CaSn4Te5 (I4/mmm) was studied in r2SCAN+rVV10, where its unit cell volume equals 638.4 Å³, its number of atoms in the cell equals 20 and its volume per atom equals 31.92 Å³.